Cl6 Fr2 Ru1 (Fm3̄m) / r²SCAN+rVV10 / magnetization: 0.086 T
Ag3 Zn4 (Immm) / r²SCAN / imaginary part of the interband dielectric function at 0.5 eV: 42 / imaginary part of the interband dielectric function at 0.75 eV: 17 / imaginary part of the interband dielectric function at 1 eV: 8.5 / imaginary part of the interband dielectric function at 1.25 eV: 8.7 / imaginary part of the interband dielectric function at 1.5 eV: 9.0 / imaginary part of the interband dielectric function at 2 eV: 13
Cd1 Se2 Zn1 (P3m1), (112̄0) surface, Cd1 Se2 Zn1-terminated, with Cd1 Se2 Zn1 beneath, from the bulk band edges / r²SCAN+rVV10 / VBM depth below vacuum: 5.79 eV
Mn3 O9 Tc2 Ti1 (Cc) / r²SCAN+U / net magnetic moment μ: 0.00 μ_B/atom
Hg3 Mg8 Tc1 Te12 (P1) / r²SCAN+rVV10 / net magnetic moment μ: 0.00 μ_B/atom
G-phase Ti₆Ni₇Al₁₆, Zn-on-Al substitution (ZnAl) (12-fold site), sublattice concentration 1/16 / r²SCAN+rVV10 / density of states within about 0.4 eV of the Fermi energy: 0.389 states/eV per atom
Ba1 P2 Sr1 Zn1 (Cmc2₁), hole carriers / r²SCAN with spin–orbit coupling (remark: The undoped crystal's own electrons and holes change the coefficient by 10 μV/K or more up to 10¹⁸ per cm³ at 900 K, and the second set's often at heavier doping and lower temperature too. Those values hang on the gap, and on giving electrons and holes the same relaxation time. r2SCAN usually makes a gap too narrow. HSE06 gives these bands a gap of 1.28 eV) / thermoelectric power at 900 K and a carrier density of 1e+18 cm⁻³: 551 uV/K / thermoelectric power at 900 K and a carrier density of 1e+19 cm⁻³: 445 uV/K / thermoelectric power at 900 K and a carrier density of 1e+20 cm⁻³: 262 uV/K / thermoelectric power at 900 K and a carrier density of 1e+21 cm⁻³: 114 uV/K
Co1 Ge1 Ru1 Ti1 (F4̄3m) / r²SCAN / volume: 13.2 Å^3/atom
CuCoBrCl3 (P1) / r²SCAN+U+rVV10 / Vzz at the Cu nucleus: -13.2 ×10²¹ V/m² / EFG asymmetry parameter η at the Cu site: 0.09 / magnitude of the Cu quadrupole coupling constant: 70.0 MHz / highest NQR transition frequency for Cu: 35.0 MHz / Vzz at the Co nucleus: 2.58 ×10²¹ V/m² / EFG asymmetry parameter η at the Co site: 0.26
Pd4 Ta1 Ti1 Zn2 (Cmmm) / PET-OMat-S (machine-learned potential) / B0: 181 GPa
bismuth nickelate (BiNiO₃) (R3̄) / r²SCAN+U / magnetization: 0.21 T / spin polarization at the Fermi level: -75 %
BiScSe3 (R3m), at 300 K / r²SCAN+rVV10 / κph: 3.3 W/(m·K) / isotopically pure κph: 3.3 W/(m·K) / lattice thermal conductivity at a grain size of 100 nm: 2.1 W/(m·K) / lattice thermal diffusivity: 2.2 mm²/s / isochoric heat capacity Cv: 1.50 MJ/(m³ K) / anharmonic phonon linewidth as a percentage of phonon frequency (weighted by heat capacity): 2.1
In2 La1 Ni2 (C2/m) / r²SCAN / formation energy: -0.45 eV atom⁻¹
Au1 Cu5 Pd6 (Cmmm) / r²SCAN / volume: 13.8 Å^3/atom
Mo1 S2 Te2 W1 (P6̄m2) / r²SCAN+rVV10 / intensity reflection coefficient at 450 nm: 41 % / intensity reflection coefficient at 550 nm: 39 % / intensity reflection coefficient at 633 nm: 42 % / intensity reflection coefficient at 650 nm: 43 %
Ag1 Ba1 P1 (P6₃/mmc) / a fit to the RPA's screening (on r²SCAN's bands) / screening wavenumber: 1.25 Å⁻¹
Ag1 Cr4 Cu3 O12 (Im3̄) / r²SCAN+U / 4d-projected electron count per Ag site in the occupied bands: 9.8 / occupied Ag 4d band centre relative to EF: -1.82 eV / 3d-projected electron count per Cu site in the occupied bands: 9.1 / occupied Cu 3d band centre relative to EF: -4.41 eV / 3d-projected electron count per Cr site in the occupied bands: 4.0 / occupied Cr 3d band centre relative to EF: -3.17 eV
Ir2 Nb1 Rh1 (P4/mmm), (001) surface, terminated by 2 Ir, with NbRh beneath / r²SCAN / E_vac − EF: 4.96 eV
2D heterostructure PbI₂/HfS₂ / r²SCAN+rVV10 / binding energy Eb: 10.52 meV Å⁻² / interlayer distance d: 3.537 angstrom / interlayer dipole step: -0.075 eV
Cl5 Cr1 Rb2 (P4/mmm) / r²SCAN+U+rVV10 / theoretical direct band gap: 1.89 eV
Co2 Mg1 Y2 (Cmmm) / r²SCAN with spin–orbit coupling / Co orbital moment for magnetization along the a axis: 0.062 Bohr magnetons / orbital moment per Co atom (M ∥ c): 0.059 Bohr magnetons
Ag2 Au1 Ga1 (P4/mmm) / r²SCAN / formation energy: -0.04 eV atom⁻¹
Al3 Co2 Ni1 (P3m1), (112̄0) surface, 5.4 Å thin film / r²SCAN / E_vac − EF: 4.32 eV
Ga1 Pt4 Sn3 Y2 (P4̄m2) / r²SCAN / imaginary part of the interband dielectric function at 3 eV: 10 / imaginary part of the interband dielectric function at 5 eV: 7.0